At the r2SCAN+rVV10 level, VTc (110) (Pm-3m)/W (110) (Im-3m) shows a work of separation (WoS) of 5.99 J m⁻², a shortest interatomic distance across the interface of 2.50 Å and a contact potential difference Φ(film) − Φ(substrate) of -0.199 eV.
According to r2SCAN+rVV10, P42/nmc Nb4O5(100) on F-43m BeTe(110) (remark: this method failed a lab check: work of separation) has a work of separation (WoS) of 1.79 J m⁻².
At the r2SCAN+rVV10 level, LiTaO₃ (11-20) (R3c)/ZnPdF₆ (11-20) (R-3) shows a work of separation (WoS) of 1.27 J m⁻², a shortest interatomic distance across the interface of 1.87 Å and an interface dipole of -0.835 eV.
At the r2SCAN+rVV10 level, Al3Sc(111) on W2B(101) (CuAl2 structure) shows an interfacial cleavage energy of 3.85 J m⁻², an adhesion work (no more than twice the surface energy of the metal) of 3.00 J m⁻², an angle of contact of 0 deg and a film–substrate separation of 1.87 Å.
At the r2SCAN+rVV10 level, V₃B₄ (001) (Immm)/AlGaN₂ (010) (Pmc2₁) [wurtzite (10-10)] (remark: this method failed a lab check: work of separation) shows a work of separation (WoS) of 3.04 J m⁻².
According to r2SCAN+rVV10, AlP (110) (F-43m)/Cu₃NbSe₄ (110) (P-43m) has a work of separation (WoS) of 0.93 J m⁻², a shortest interatomic distance across the interface of 2.21 Å and an interface dipole of 0.53 eV.
At the r2SCAN+rVV10 level, PtSe₂ (0001) (P-3m1)/SrTiO₃ (100) (Pm-3m) (remark: this method failed a lab check: work of separation) shows a work of separation (WoS) of 0.44 J m⁻².
According to r2SCAN+rVV10, TaSi₂ (0001) (P6₄22)/Ag₂BaSnSe₄ (010) (I222) (remark: this method failed a lab check: work of separation) has a work of separation (WoS) of 1.27 J m⁻².
At the r2SCAN+rVV10 level, BeO (11-20) (P6₃mc)/Si₂N₂O (010) (Cmc2₁) shows a work of separation (WoS) of 2.67 J m⁻², a shortest interatomic distance across the interface of 1.65 Å and an interface dipole of -1.14 eV.
According to r2SCAN+rVV10, TiAl (101) deposited on WO₃ (−101) (monoclinic tungsten trioxide structure) (remark: this method failed its lab check) has an interfacial cleavage energy of 1.74 J m⁻², an adhesion work (no more than twice the surface energy of the metal) of 1.74 J m⁻² and an angle of contact of 99 deg.
According to r2SCAN+rVV10, MoSe₂ (0001) (P6₃/mmc)/ZnGa₂O₄ (111) (Fd-3m) has a work of separation (WoS) of 0.79 J m⁻², a shortest interatomic distance across the interface of 2.33 Å and an interface dipole of -0.71 eV.
At the r2SCAN+rVV10 level, P-3m1 ZrTe2(0001) on P-3m1 HfTe2(0001) shows a work of separation (WoS) of 0.347 J m⁻², a shortest interatomic distance across the interface of 3.98 Å and a contact potential difference Φ(film) − Φ(substrate) of 0.153 eV.
At the r2SCAN+rVV10 level, R-3m PdCoO2(01-12) on P63/mmc Ta4AlC3(0001) shows a work of separation (WoS) of 3.99 J m⁻², a shortest interatomic distance across the interface of 1.96 Å and a contact potential difference Φ(film) − Φ(substrate) of 0.16 eV.
At the r2SCAN+rVV10 level, MoP (10-10) (P-6m2)/HfZrO₄ (001) (P-1) [baddeleyite (001)], fit 2 (remark: this method failed a lab check: work of separation) shows a work of separation (WoS) of 1.05 J m⁻².
According to r2SCAN+rVV10, R-3m NaScO2(10-14) on P63/mmc MnTe(10-10) has a work of separation (WoS) of 0.26 J m⁻², a shortest interatomic distance across the interface of 3.37 Å and an interface dipole of -0.02 eV.
At the r2SCAN+rVV10 level, Os (0001) deposited on ZrO₂ (100) (polar orthorhombic hafnia structure) (remark: this method failed a lab check: a work of adhesion's change between two substrates) shows an interfacial cleavage energy of 1.77 J m⁻², an adhesion work (no more than twice the surface energy of the metal) of 1.77 J m⁻² and an angle of contact of 121 deg.
At the r2SCAN+rVV10 level, bilayer MoSe2 (remark: this method failed a lab check: work of separation) shows a reversible work of separation per unit interface area of 0.353 J m⁻².
At the r2SCAN+rVV10 level, I41/amd In2S3(001) on P-4m2 Ga2AsP(001) [zincblende (100)] shows a work of separation (WoS) of 1.50 J m⁻², a shortest interatomic distance across the interface of 2.28 Å and an interface dipole of 1.03 eV.
According to r2SCAN+rVV10, P4/nmm LaCuOS(102) on Pnma Sb2S3(100) has a work of separation (WoS) of 0.600 J m⁻², a shortest interatomic distance across the interface of 2.38 Å and an interface dipole of 0.0447 eV.
According to r2SCAN+rVV10, NaLuS₂ (10-11) (R-3m)/SrSiO₃ (11-1) (C2/c) has a work of separation (WoS) of 0.71 J m⁻², a shortest interatomic distance across the interface of 2.11 Å and an interface dipole of 0.13 eV.
According to r2SCAN+rVV10, Si₂CN₄ (100) (Aea2)/Ca₃BiN (100) (Pm-3m), fit 2 has a work of separation (WoS) of 1.74 J m⁻², a shortest interatomic distance across the interface of 1.69 Å and an interface dipole of 1.75 eV.
According to r2SCAN+rVV10, Imma SiB3(110) on Pnma CaSnO3(010) has a work of separation (WoS) of 3.10 J m⁻², a shortest interatomic distance across the interface of 1.42 Å and an interface dipole of 0.0127 eV.
At the r2SCAN+rVV10 level, YCuS₂ (001) (Pnma)/SnSe₂ (0001) (P-3m1) shows a work of separation (WoS) of 0.33 J m⁻², a shortest interatomic distance across the interface of 2.38 Å and an interface dipole of 0.06 eV.
According to r2SCAN+rVV10, Ti₂AlC (0001) (P6₃/mmc)/ZrAl₃ (001) (I4/mmm), fit 2 has a work of separation (WoS) of 3.94 J m⁻², a shortest interatomic distance across the interface of 2.62 Å and a contact potential difference Φ(film) − Φ(substrate) of 0.575 eV.
At the r2SCAN+rVV10 level, Sr₄P₂O (001) (I4/mmm)/NiF₂ (100) (P4₂/mnm) shows a work of separation (WoS) of 1.01 J m⁻², a shortest interatomic distance across the interface of 2.30 Å and an interface dipole of -2.07 eV.
According to r2SCAN+rVV10, Nb (110) (Im-3m)/Y₂SiO₅ (20-1) (C2/c) (remark: this method failed a lab check: work of separation) has a work of separation (WoS) of 1.66 J m⁻².
At the r2SCAN+rVV10 level, Fm-3m CoSi2(110) on Fm-3m ScAs(100), fit 2 shows a work of separation (WoS) of 1.70 J m⁻², a shortest interatomic distance across the interface of 2.46 Å and a contact potential difference Φ(film) − Φ(substrate) of 0.664 eV.
At the r2SCAN+rVV10 level, HoHg (110) (Pm-3m)/TlBiS₂ (10-14) (R-3m) (remark: this method failed a lab check: work of separation) shows a work of separation (WoS) of 2.10 J m⁻².
According to r2SCAN+rVV10, Ta (110) (Im-3m)/Li₂O (111) (Fm-3m) (remark: this method failed a lab check: work of separation) has a work of separation (WoS) of 0.942 J m⁻².
At the r2SCAN+rVV10 level, I4/mcm Mo2B(001) on F-43m GaP(100) (remark: this method failed a lab check: work of separation) shows a work of separation (WoS) of 3.73 J m⁻².
According to r2SCAN+rVV10, NiSi₂ (111) (Fm-3m)/Ru (10-10) (P6₃/mmc), fit 4 has a work of separation (WoS) of 4.18 J m⁻², a shortest interatomic distance across the interface of 2.23 Å and a contact potential difference Φ(film) − Φ(substrate) of -0.0644 eV.
According to r2SCAN+rVV10, Al (100) (Fm-3m)/YbIn (100) (Pm-3m) has a work of separation (WoS) of 1.98 J m⁻², a shortest interatomic distance across the interface of 2.88 Å and a contact potential difference Φ(film) − Φ(substrate) of 1.40 eV.